DFT results

[r2SCAN meta-GGA] Mg(ClO2)2 in C2: cell volume (14 atoms) = 215.7 Å³, volume per atom = 15.41 Å³
[HSEsol] Heusler GaMnRu2 in Fm-3m, no. 225: cell volume = 208.2 Å³, number of atoms in the cell = 16
[DFT (PBEsol)] GdPdBi in F-43m: cell volume = 296.0 Å³, number of atoms in the cell = 12, volume per atom = 24.67 Å³
[r2SCAN meta-GGA] monoclinic U2CaSrO8 in C2/m, no. 12: cell volume = 317.5 Å³, number of formula units Z = 2
[r2SCAN meta-GGA] monoclinic PbInO5As in C2/c, no. 15: cell volume = 460.2 Å³, number of formula units Z = 4
[B3LYP] Pt7IrO15F in P32: cell volume = 736.6 Å³, number of formula units Z = 3
[r2SCAN+rVV10] monoclinic WOSCl in C2/m, no. 12: cell volume = 305.3 Å³, number of formula units Z = 4
[PET-MAD-S 1.6 (machine-learned potential)] hexagonal NbZrN2 in P-6, no. 174: cell volume (Z = 3) = 147.2 Å³
[PBE+D3(BJ)] trigonal GeSSe in P3m1, no. 156: cell volume (Z = 1) = 62.32 Å³
[AM05] orthorhombic CsPbBr3 in Pnma: cell volume = 784.7 Å³, number of formula units Z = 4
[r2SCAN+rVV10] C4H8Br2N4Zn in P21/c: cell volume (76 atoms) = 938.6 Å³, volume per atom = 12.35 Å³
[r2SCAN meta-GGA] monoclinic ordered MgS0.5Se0.5 in Cm, no. 8: cell volume = 583.7 Å³, number of atoms in the cell = 24